## Na2LiZnCl5 (Cmc21)
r2SCAN results
mean Na Bader volume: 10.0 Å³
mean Li Bader volume: 3.8 Å³
mean Zn Bader volume: 11.8 Å³
mean Cl Bader volume: 31.8 Å³

## CuAl(001)/SrHCl(001) junction
r2SCAN+rVV10 results
remark: this method failed a lab check: work of separation
interfacial work of separation: 0.45 J/m^2

## Ag2SnSe3 (Imm2), Sn 3d core level, reference: white tin, in space group 141
r2SCAN results
binding energy below the Fermi energy: 486.13 eV
ΔBE: 1.23 eV
initial-state contribution to the binding energy shift: 0.85 eV
screening contribution to the core-level shift: 0.38 eV

## Hf2Sb3Te (Cm)
r2SCAN+rVV10 results
reflectivity for light of wavelength 450 nm: 47 %
reflectivity for light of wavelength 550 nm: 50 %
reflectivity for light of wavelength 633 nm: 45 %
reflectivity for light of wavelength 650 nm: 44 %

## Nb3MoRu2 (Cmmm)
r2SCAN results
N(E) within ~0.2 eV of EF: 0.679 states/eV per atom

## beta-Si3N4, C_Si-Ge_Si associate
HSE06 results
remark: the host may rearrange around C_Si–Ge_Si(-4); some electrons of C_Si–Ge_Si(-4) may be the host's own; C_Si–Ge_Si(-4) may not be converged; C_Si(-4) can rearrange into a lower defect; some electrons of C_Si(-4) may be the host's own; C_Si(-4) may not be converged
E_bind (positive = bound) for n-type limit, EF = Ec: -1.15 eV

## InSb2S4F (C2/m)
r2SCAN+rVV10 results
bandgap pressure coefficient αP: -93.1 meV/GPa
calculated derivative of the band gap with respect to ln V: 2.30 eV
hydrostatic bulk modulus: 24.7 GPa

## half-Heusler HfRhAs (F-43m)
PBEsol results
V/N: 18.1 Å3/atom

## ZrCrPt14 (P4/mmm)
r2SCAN results
size of the spin moment per chromium atom with spin-orbit interaction included: 3.10 Bohr magnetons

## Cu2Co3O8 (P-1)
r2SCAN+U results
splitting between the top valence band and the next same-spin band: 0.12 eV

## BaCaCdS3 (Cmcm)
PBEsol results
electron effective mass m*: 0.56 m_e

## NdPtGa (Pnma), (001) face, Nd-terminated, with Pt beneath
r2SCAN results
direction-averaged surface stress (tensile positive): 2.1 N/m